Q: What does HSE give for AlAg2BSe4 (space group I-4)?
A: The calculated electronic band gap is 2.38 eV.

Q: What does r2SCAN shifted to the HSE06 gap give for Y2Cu2O2TeS (space group P4mm)?
A: The static index of refraction (electronic only) is 2.67, the ε_inf is 7.14, the index of refraction at 589 nm is 2.91, the double refraction at long wavelengths is 0.083, the Δn at 589 nm is 0.156 and the E_onset (direct absorption, α = 1/μm) is 2.25 eV.

Task: estimate the r²SCAN result for the (211) surface plane of cubic antiperovskite BiCa3N.
Answer: specific surface energy 1.02 J/m^2

Q: What does r²SCAN give for FeCr3V4 (space group C2)?
A: The formation energy per atom is 0.03 eV per atom.

Q: What does r2SCAN+U and HSE06 give for CoZnCaF6 (space group P-31c)?
A: The highest LO frequency of the IR-active modes is 504 cm-1.

Q: What does rev-vdW-DF2 give for PtS2 (space group R-3m) ((0001) in-plane biaxial strain of -3.6%)?
A: The lattice strain perpendicular to the (0001) planes is 6.086 %.

Q: What does HSE06+D3(BJ) give for a neutral Pb vacancy in PbCdBr2I2 (space group C2/m) (36-atom cell, from the pure elements) (remark: doubtful: it includes the strain energy of another functional's geometry)?
A: The defect formation enthalpy ΔHf is 4.61 eV.

Task: estimate the GGA-PBEsol result for K2InF5 (space group P4/mmm).
Answer: calculated direct band gap 4.754 eV